Pd2CuIn (space group P-6m2) / GGA-PBE (remark: doubtful: it includes the strain energy of another functional's geometry) / ΔH_f -0.10 eV per atom
Ni3BeSi4 (space group R3m) / r²SCAN / ΔH_f -0.40 eV per atom
RbCl (space group Pm-3m) / r2SCAN0 / ΔH_f -2.23 eV per atom; vs experiment: RbCl (rock-salt, Fm-3m): formation enthalpy = -430.4 kJ/mol (298 K)
KLiMgSi (space group F-43m) / r²SCAN / ΔH_f 0.05 eV per atom
LiBaP (space group P-6m2) / r2SCAN+rVV10 / ΔH_f -1.08 eV per atom
PdPtCu (space group C2/m) / r²SCAN / ΔH_f -0.12 eV per atom
Sb3AsO2S4 (space group P-1) / r2SCAN+D4 / ΔH_f -0.65 eV per atom
LiCuS (space group Pnma) / r2SCANh / ΔH_f -0.90 eV per atom
rock-salt PbPo / r2SCAN+rVV10 / ΔH_f -0.33 eV per atom
CsTaCl6 (space group P4/nmm) / r2SCAN+rVV10 / ΔH_f -1.90 eV per atom; vs experiment: CsTaCl6 (phase not stated): formation enthalpy = -1410 kJ/mol (single crystal, 298 K)
LiZnGa (space group Cmcm) / r²SCAN / ΔH_f -0.17 eV per atom
InGaTe2 (space group Cm) / r²SCAN / ΔH_f -0.45 eV per atom
L12 ZrRh3 (space group Pm-3m) / GGA-PBE / ΔH_f -0.69 eV per atom
epsilon-TiH2 (space group I4/mmm) / r²SCAN / ΔH_f -0.54 eV per atom; vs experiment: formation enthalpy = -144.3 kJ/mol (298.15 K)
Tl2Hg3SeS3 (space group Cc), non-spin-polarized / r2SCAN+rVV10 / ΔH_f -0.31 eV per atom
AlNbSe4Br4 (space group P-1) / r2SCAN+rVV10 / ΔH_f -0.87 eV per atom
CdBeSSe (space group P3m1) / GGA-PBEsol / ΔH_f -0.58 eV per atom
Li7Ge2O6F3 (space group P-31m) / r2SCANh / ΔH_f -2.50 eV per atom
Co7Pt (space group P-6m2) / r²SCAN / ΔH_f -0.02 eV per atom
TaW3 (space group P4/mmm) / GGA-PBEsol / ΔH_f -0.09 eV per atom
Ra2TaMoO6 (space group Fm-3m) / r2SCAN+U / ΔH_f -3.01 eV per atom
cubic PbTiO3 (space group Pm-3m) / r2SCAN+rVV10 / ΔH_f -2.58 eV per atom; vs experiment: PbTiO3 (macedonite, P4mm): formation enthalpy = -1198.7 kJ/mol, or -2.4847 eV/atom (298.15 K)
PbWO3(TeO3) (space group Cm) / r²SCAN / ΔH_f -1.74 eV per atom
Li2V3WO8 (space group C2/m) / r2SCAN+U / ΔH_f -2.39 eV per atom